Within DFT-LDA, cubic SRO in Pm$\bar{3}$m, No. 221 (remark: not the ground state; doubtful) is found to have a net magnetic moment per f.u. of 0.21 Bohr magnetons.
Within r²SCAN, Re5Co3H in P3m1 is found to have a net magnetic moment per f.u. of 0.00 Bohr magnetons.